* BaPtIn₂Ge (I4mm, #107): r2SCAN B_0 66 GPa
* Mg₄Pd₃Au (R3̄m, #166): PBEsol+SOC theoretical E_g 0.00 eV
* TlH₄Cl (C2/m, #12): r2SCAN+rVV10 formation energy relative to the convex hull 59 meV per atom, cohesive energy E_c 2.52 eV/atom, crystallographic density D_x 4.07 g/cm^3, formation energy E_f calculated with spin–orbit coupling (SOC) -0.319 eV/atom
* Ni5SiBi (P4/mmm): r2SCAN volume-normalised absorption cross-section of a small spherical particle in water over 400–700 nm 21 μm²/μm³, volume-normalised absorption cross-section of a small spherical particle in water over 700–1350 nm 4.3 μm²/μm³
* NaBaCrCl6 (P312): r2SCAN with spin–orbit coupling magnetocrystalline anisotropy energy per unit volume 0.0032 MJ/m³, magnetic anisotropy energy (MAE) 0.0049 meV per magnetic atom
* NaLi₄Zn₃F₁₂ (Im3̄, #204): r2SCAN E_form -2.69 eV/atom
* pseudowollastonite-type barium metagermanate: r2SCAN r.m.s. amplitude of vibration of barium parallel to the a axis at 298 K 0.093 Å, b-axis RMS displacement of Ba at 298 K 0.094 Å, r.m.s. amplitude of thermal vibration of Ba along the c-axis at T = 298 K 0.089 Å, r.m.s. amplitude of vibration of germanium parallel to the a axis at 298 K 0.085 Å, b-axis RMS displacement of Ge at 298 K 0.086 Å, r.m.s. amplitude of thermal vibration of Ge along the c-axis at T = 298 K 0.077 Å
* ZnGe(PO4)2 (C2/m): HSE06 ε_∞ 2.95, real part of the refractive index 1.72, birefringence δ 0.036, below-bandgap Fresnel reflectance 0.070, electronic polarizability α_e 12.1 Å³ per formula unit
* Y₃Au₃Sb₄ (I4̄3d, #220), electron carriers: HSE06 with spin–orbit coupling maximum PF/τ at room temperature 11 ×10¹⁰ W/(m K² s), maximum PF/τ at 600 K 29 ×10¹⁰ W/(m K² s), maximum PF/τ at 900 K 45 ×10¹⁰ W/(m K² s)
* SrTiO3 (Imma): MVS theoretical E_g 2.33 eV [experiment: SrTiO3 (perovskite): band gap 3.2 eV (n-type anode, band-gap light photon energy)]
* AuSiAs (R3m), -1.5% uniaxial strain along [11-20]: PET-OMAD-S (machine-learned potential) volume 21.9 Å³ per atom
* Hf₃Mn₂Ag (P4/mmm, #123): HSE06 near-Fermi-level density of states (DOS, window half-width ≈ 0.2 eV) 0.384 states/eV per atom, polycrystalline shear modulus in the Voigt-Reuss-Hill approximation 74.07 GPa, isotropic Young's modulus in the Voigt–Reuss–Hill (VRH) scheme 188.6 GPa, elastic stiffness c11 283.9 GPa, elastic stiffness c12 68.17 GPa, elastic stiffness c13 90.75 GPa
* Ba₄LaIr₃O₁₂ (C2/m, #12): r2SCAN paramagnetic Curie temperature θ_p -20 K
* RbNbS3 (Cmc21): PET-OMat-S (machine-learned potential) (remark: without LO-TO splitting) maximum zone-center phonon frequency (no LO-TO splitting) 442 1/cm
* Tl₂Se₃O₇ (P1̄, #2): r2SCAN E_form -0.83 eV/atom
* NaBrO3 (P213): r2SCAN Fröhlich polaron constant α of conduction electrons 7.84, hole Fröhlich coupling constant 12.7, effective longitudinal optical phonon frequency 38 meV